Computed values

According to DFT (r2SCAN), orthorhombic YMg₅Rh₂ (space group Immm, No. 71) has an elastic constant (C11) of 90.4 GPa, an elastic constant (C12) of 46.4 GPa, an elastic constant (C13) of 60.3 GPa, an elastic constant (C22) of 119 GPa, an elastic constant (C23) of 33.2 GPa and an elastic constant (C33) of 108 GPa. According to r2SCAN+rVV10, monoclinic CaPb₂SnBr₈ (space group P2/m, No. 10) has an electron density of states mass of 1.6 m_e, an effective density of conduction states at 300 K of 4.9e+19 per cm³, a distance to the next conduction band of 0.20 eV, a hole mass of 0.93 m_e, a hole density of states mass of 1.2 m_e and an effective density of valence states at 300 K of 3.2e+19 per cm³. At the r2SCAN with HSE06's shift level, amorphous AsSbTe (atomic ratio As:Sb:Te = 16:31:53) (remark: a learned potential made the glass) shows a refractive index at 1550 nm of 5.007. At the DFT (r2SCAN) level, orthorhombic V₂WRh₅ (space group Pbam, No. 55) shows a colour CIELAB (L*) of 86, a colour CIELAB (a*) of 0.00, a colour CIELAB (b*) of 1 and a colour CIELAB (C*) of 1. At the hybrid DFT (HSE06) level, conduction electrons in tetragonal ErAgS₂ (space group I4₁md, No. 109) shows a Seebeck coefficient at 900 K (doping 1e+18 per cm³) of -495 μV/K, a Seebeck coefficient at 900 K (doping 1e+19 per cm³) of -303 μV/K, a Seebeck coefficient at 900 K (doping 1e+20 per cm³) of -156 μV/K and a Seebeck coefficient at 900 K (doping 1e+21 per cm³) of -123 μV/K. According to PET-MAD-S 1.6 (machine-learned potential), SnGe5S2Te4 (space group Cm) has a lowest optical phonon at the zone centre (negative if imaginary) of 45.55 cm⁻¹. According to DFT (r2SCAN), Mg7IrPt2 (space group P3m1) has an interband ε2 (0.5 eV) of 68, an interband ε2 (0.75 eV) of 28, an interband ε2 (1 eV) of 28, an interband ε2 (1.25 eV) of 34, an interband ε2 (1.5 eV) of 28 and an interband ε2 (2 eV) of 17. At the phonons at Γ and the response to a field (r2SCAN) level, hexagonal Zr₂N₂Se (space group P6₃/mmc, No. 194) shows a static permittivity, as AMSET was given it of 22.9 and a polar phonon's effective energy of 59 meV. According to Boltzmann equation in r2SCAN+rVV10, MgGeP2 (space group I-42d) has a share of the lattice thermal conductivity that is tunnelling between modes at 300 K by the Boltzmann equation in r2SCAN of 0.95 %, a ratio of the best direction's lattice thermal conductivity to the worst's at 300 K by the Boltzmann equation in r2SCAN of 1.14, a lattice thermal conductivity in its worst direction at 300 K by the Boltzmann equation in r2SCAN of 21.69 W/(m K), a mean width of the phonons, as a share of their frequency, at 300 K by the Boltzmann equation in r2SCAN of 0.70 % and a mean lattice thermal conductivity in r2SCAN with dispersion forces at 300 K of 22.7 W/(m K). At the r2SCAN+U shifted to the HSE06 gap level, ZnFeSiO4 (space group Cmcm) shows a refractive index at long wavelengths of 1.84, an electronic permittivity of 3.37, a refractive index at 589 nm of 1.86, a birefringence at long wavelengths of 0.050, a birefringence at 589 nm of 0.052 and an onset of direct absorption at 1 per μm of 4.71 eV. According to HSE06 with spin–orbit coupling, hole carriers in rhombohedral KTlO₂ (space group R-3m, No. 166) has a Seebeck coefficient at 900 K (doping 1e+18 per cm³) of 886 μV/K, a Seebeck coefficient at 900 K (doping 1e+19 per cm³) of 688 μV/K, a Seebeck coefficient at 900 K (doping 1e+20 per cm³) of 489 μV/K and a Seebeck coefficient at 900 K (doping 1e+21 per cm³) of 292 μV/K. At the DFT (r2SCAN) level, tetragonal LaAuO (space group P4/nmm, No. 129) shows a lowest optical phonon at the zone centre (negative if imaginary) of 41.02 cm⁻¹. At the DFT (r2SCAN) level, monoclinic SrTiP₂O₈ (space group C2/m, No. 12) shows a calculated smallest direct gap of 3.043 eV. According to DFT (r2SCAN), LaNiSb (space group P63mc) has an interband ε2 (3 eV) of 11 and an interband ε2 (5 eV) of 12. At the DFT (r2SCAN) level, tetragonal Ni₂RhAl₃ (space group P4/mmm, No. 123) shows a wavelength (dip in reflectance) of 410 nm and a reflectance (dip in reflectance) of 35 %. At the r2SCAN+rVV10 level, the (021) surface of SnS (space group Cmcm) (ending in S over Sn, from the bulk band edges) shows a surface ionization energy of 5.4 eV. As measured, SnS (Pnma) has a surface ionisation energy of 4.71 eV (single crystal, 300 K, XPS). According to B1WC, monoclinic Ga₂S₂Te (space group Cc, No. 9) (under uniaxial strain of -1.5% in the [100] direction) has a calculated smallest direct gap of 2.667 eV. According to DFT (r2SCAN), monoclinic Rb₂CeO₃ (space group C2/m, No. 12) (at 300 kelvin) has a median free path (heat carriers) of 3.0 nm, a median speed (heat carriers) of 1.8 km/s and a median lifetime (heat carriers) of 2.1 ps. According to DFT (r2SCAN), monoclinic PdPtCu₃ (space group C2/m, No. 12) has a states at Fermi level with spin-orbit coupling of 0.42 per eV per atom. At the DFT (r2SCAN) level, Mg_Ga substitutional defect at the interface between Pd(001) and GaAs(001) (0.78×10¹⁴/cm²) (remark: the Fermi level reaches a band edge; an idealized interface; this method failed its lab check on Si and Ge) shows a shift of the electron barrier (doped less clean) of 0.21 eV. According to DFT (r2SCAN), zeta-Mn₂N (space group Pbcn, No. 60) has a thermal expansion at 300 K (a) of 11.9 ppm/K, a thermal expansion at 300 K (b) of 8.4 ppm/K and a thermal expansion at 300 K (c) of 19.3 ppm/K. At the r2SCAN+rVV10 level, tetragonal CuCd₂InSe₄ (space group I-42m, No. 121) shows an energy of formation of -0.6 eV per atom. According to HSE06 with spin–orbit coupling, D024 HfPd3 (space group P63/mmc) has a undoped conductivity over relaxation time (a, 300 K) of 160 ×10¹⁸ per Ω m s, a undoped conductivity over relaxation time (a, 600 K) of 160 ×10¹⁸ per Ω m s, a undoped conductivity over relaxation time (a, 900 K) of 160 ×10¹⁸ per Ω m s, a undoped conductivity over relaxation time (c, 300 K) of 230 ×10¹⁸ per Ω m s, a undoped conductivity over relaxation time (c, 600 K) of 230 ×10¹⁸ per Ω m s and a undoped conductivity over relaxation time (c, 900 K) of 230 ×10¹⁸ per Ω m s. At the hybrid DFT (HSE06) level, a C–C defect pair (C_B–C_B) in h-BN (space group P6₃/mmc, No. 194) shows a transition level above valence band (+2/+1) of 2.08 eV, a transition level below conduction band (+2/+1) of 3.48 eV, a transition level above valence band (+1/0) of 3.79 eV, a transition level below conduction band (+1/0) of 1.76 eV, a transition level above valence band (0/-1) of 5.25 eV and a transition level below conduction band (0/-1) of 0.30 eV. At the hybrid DFT (HSE06) level, a disordered solid solution of AlN₀.₉₃₃As₀.₀₆₇ (space group P6₃mc, No. 186) shows a calculated band gap with spin-orbit coupling of 3.04 eV. At the r2SCANh level, tetragonal Cu₃TaTe₄ (space group P-42m, No. 111) shows a volume of 27 Å³ per atom. According to r2SCAN with HSE06 band edges, a Ta-for-Al substitution (Ta_Al) in wurtzite AlN (space group P6₃mc, No. 186) (under the most favorable growth conditions for the defect) has a formation energy with Fermi level at valence band top (charge +2) of -3.42 eV, a formation energy with Fermi level at valence band top (charge +1) of 0.04 eV, a formation energy with Fermi level at valence band top (charge 0) of 4.18 eV, a formation energy with Fermi level at valence band top (charge -1) of 9.66 eV, a formation energy with Fermi level at valence band top (charge -2) of 15.29 eV and a formation energy with Fermi level at valence band top (charge -3) of 21.48 eV. According to DFT (r2SCAN), orthorhombic Hf₃AuN (space group Cmcm, No. 63) has a nearest neighbours (Hf–N) of 2.24 Å and a nearest neighbours (Hf–Au) of 2.82 Å. According to r2SCAN with HSE06 band edges, the H interstitial (Hᵢ) in monoclinic Y₄C₇ (space group P2₁/c, No. 14) has a transition level above valence band (+1/0) of 1.17 eV and a transition level below conduction band (+1/0) of 0.01 eV. At the DFT (r2SCAN) level, orthorhombic Y₂MgNi₂ (space group Immm, No. 71) shows a reflectance (450 nm) of 50 %, a reflectance (550 nm) of 56 %, a reflectance (633 nm) of 56 % and a reflectance (650 nm) of 56 %. According to DFT (r2SCAN), tetragonal La₂NHTe (space group I-4m2, No. 119) has an isochoric specific heat at 298 K of 0.231 J/(g K). At the r2SCAN with HSE06 band edges level, a N-for-O substitution (N_O) in triclinic Na₂HfSi₂O₇ (space group P-1, No. 2) (Wyckoff 2i, at 0.22 0.61 0.83 in direct coordinates) (remark: further charges may be stable) shows a zero phonon line (electron capture at charge 0) of 4.11 eV, a relaxation energy (electron capture at charge 0) of 1.43 eV, a mean phonon energy (electron capture at charge 0) of 83 meV, a lower bound on the Huang Rhys factor (electron capture at charge 0) of 17.1, a classical barrier to nonradiative capture (electron capture at charge 0) of 1.26 eV and an emission peak if radiative (electron capture at charge 0) of 2.68 eV.